Computed values

[EAM (force field)] ordered W₀.₈Mo₀.₂ (space group R3̄m, No. 166): unit-cell volume (hexagonal axes, 15 atoms) = 238.3 Å³, volume per atom = 15.88 Å³